crystal	symmetry	case	method	result
Sc2As	P-62m	-	r2SCAN	average volume per atom 19.9 A^3/atom
La6Zn5Al	Cmmm	-	r2SCAN	worst-axis resistivity scaling figure of merit ρ0 × λ 17.3 ×10⁻¹⁶ Ω m²
Y3Al4	Cmcm	-	r2SCAN	spectral width of the hyperbolic regime 0.00 eV; average interband ε₂ between 800 and 2500 nm 38
Ba2Rh2Zn3	C2/m	-	r2SCAN	average Bader volume per Ba atom 27.7 Å^3; average Bader volume per Rh atom 23.7 Å^3; average Bader volume per Zn atom 18.6 Å^3
CsRbLi2SnSe4	P2	-	r2SCAN	average volume per atom 31.2 A^3/atom
KSc2F7	Cmmm	interstitial F	HSE06	trap level Et − Ev (+1/0) 0.50 eV; trap depth Ec − Et (+1/0) 7.84 eV; trap level Et − Ev (0/-1) 2.13 eV; trap depth Ec − Et (0/-1) 6.21 eV
BaAg2Si2	I4/mmm	+2% biaxial strain in the (110) plane	PBEsol	wavenumber of the lowest-lying optical phonon at the Brillouin zone centre (negative if imaginary) 67.23 cm⁻¹
Fm-3m TbTe (100)/Pbam PbZrO3 (001) interface	-	-	r²SCAN+rVV10	smallest cross-interface atomic separation 2.26 Å; interfacial dipole energy 1.14 eV